Computed values

monoclinic Ga4Co2Sc3 (space group No. 12) / DFT (r2SCAN) / shortest Co–Ga bond length: 2.34 angstrom / shortest Sc–Co bond length: 2.76 angstrom / shortest Sc–Ga bond length: 2.85 angstrom
CuGa2Te3I (space group Cm) / r²SCAN+rVV10 / electron effective mass along the b axis: 0.18 mₑ / effective electron mass at 4° to the c direction: 0.36 mₑ / electron effective mass at 4° from the normal to the bc plane: 1.8 mₑ
monoclinic PbSnGeTe3 (space group No. 9) / evGW0@r²SCAN / calculated bandgap energy: 0.5 eV
monoclinic W2BaTeO9 (space group No. 4) / hybrid DFT (HSE06) / calculated direct gap Eg^dir: 4.77 eV / calculated band gap with SOC: 4.55 eV / calculated SOC-corrected minimum direct gap: 4.68 eV
rhombohedral uranium difluoride dioxide (UO2F2) (space group No. 166) / r²SCAN+rVV10 shifted to the HSE06 gap / refractive index in the long-wavelength limit: 1.68 / high-frequency dielectric constant ε∞: 2.84 / n(589 nm): 1.70 / long-wavelength birefringence: 0.303 / 589 nm birefringence: 0.310 / reciprocal dispersive power: 60
Cu2ZrSeS2 (space group C2/m) / DFT (r2SCAN) / E_hull: 2 meV per atom / atomization energy per atom: 4.64 eV atom⁻¹ / volumetric mass density: 4.96 g/cm^3
Zn2TeSe (space group P3m1) / r²SCAN+rVV10 / specific heat at constant volume at 298 K: 0.283 kJ/(kg K)
cubic NpPaK2O6 (space group No. 225) / DFT (r2SCAN) / number of 3p electrons per potassium atom in filled states: 6.0 / centre of gravity of the occupied K 3p states with respect to the top of the valence band: -13.72 eV / number of 6d electrons per protactinium atom in filled states: 1.6 / centre of gravity of the occupied Pa 6d states with respect to the top of the valence band: -4.56 eV / number of 5f electrons per protactinium atom in filled states: 1.5 / centre of gravity of the occupied Pa 5f states with respect to the top of the valence band: -3.43 eV
Mg2B24C (space group P-4n2), C vacancy / DD-RSH-CAM / (2+/+) CTL above the VBM: 0.93 eV / (2+/+) CTL below the CBM: 2.57 eV / (3-/4-) CTL above the VBM: 3.24 eV / (3-/4-) CTL below the CBM: 0.27 eV
tetragonal Y3Te2S (space group No. 139) / r²SCAN+rVV10 / fraction of daylight transmitted by a 10-nm-thick film: 61 % / hyperbolic window width: 0.54 eV / average interband contribution to Im(ε) in the 800–2500 nm range: 20
monoclinic WSnF5 (space group No. 15) / r²SCAN+U / electron effective mass: 0.70 mₑ
ZnGa2Sn2 (space group P4/mbm) / DFT (r2SCAN) / ε″ (interband, 0.5 eV): 213 / ε″ (interband, 0.75 eV): 142 / ε″ (interband, 1 eV): 108 / ε″ (interband, 1.25 eV): 55 / ε″ (interband, 1.5 eV): 32 / ε″ (interband, 2 eV): 15
orthorhombic Co2CuCaF8 (space group No. 65) / r²SCAN+U / E_hull: 60 meV per atom / volumetric mass density: 4.08 g/cm^3
PtIr2Cu3 (space group P-6m2) / MACE-MPA-0 (machine-learned potential) (remark: without LO-TO splitting) / ω_max(Γ): 213 cm⁻¹
MnCoNi2 (space group P4/mmm) / DFT (r2SCAN) / abs(CQ) for Co: 78.2 MHz / max. NQR freq. (Co): 16.8 MHz / nickel electric field gradient (Vzz): 0.40 ×10²¹ V/m² / Ni quadrupolar asymmetry parameter ηQ: 0.96 / abs(CQ) for Ni: 1.58 MHz / max. NQR freq. (Ni): 0.903 MHz
TiTa3C2As2 (space group P3m1) / DFT (r2SCAN) / small-sphere absorption in water over the 400–700 nm range: 13 μm²/μm³ / small-sphere absorption in water over the 700–1350 nm range: 4.5 μm²/μm³
orthorhombic YBO2Te (space group No. 36) / DFT (r2SCAN) / yttrium electric field gradient (Vzz): -6.58 ×10²¹ V/m² / Y quadrupolar asymmetry parameter ηQ: 0.58 / boron electric field gradient (Vzz): 2.49 ×10²¹ V/m² / B quadrupolar asymmetry parameter ηQ: 0.54 / abs(CQ) for B: 2.44 MHz / max. NQR freq. (B): 1.28 MHz
trigonal AlBiTeO6 (space group No. 163) / DFT (r2SCAN) (remark: without LO-TO splitting) / ω_max(Γ): 760 cm⁻¹
aluminium nitride (AlN), carbon on the nitrogen site adjacent to yttrium on the aluminum site / PBE0 (remark: C_N–Y_Al(+4) may not be converged; C_N(+4) may not be converged) / E_bind ((C_N-Y_Al)^{••••} from C_N^{••••} + Y_Al^{×}, isolated defects minus complex): 1.38 eV
orthorhombic UGd2S5 (space group No. 62) / DFT (r2SCAN) / U atomic magnetic moment μ(U): 1.85 μB
UNI (space group P4/nmm) / r²SCAN+rVV10 / mean atoms-in-molecules (AIM) charge on U: 2.17 e / mean atoms-in-molecules (AIM) charge on N: -1.54 e / mean atoms-in-molecules (AIM) charge on I: -0.63 e
orthorhombic NiBSb2 (space group No. 65) / r²SCAN+rVV10 / cell volume per atom: 18 Å³ per atom
orthorhombic PaCoRbS3 (space group No. 63) / DFT (r2SCAN) / Co atomic magnetic moment μ(Co): 1.73 μB / Pa atomic magnetic moment μ(Pa): -0.58 μB
tetragonal ThSiSe (space group No. 139) / HSE06 + spin-orbit coupling / intrinsic σ/τ at 600 K: 190 ×10¹⁸ per Ω m s / intrinsic σ/τ at 900 K: 220 ×10¹⁸ per Ω m s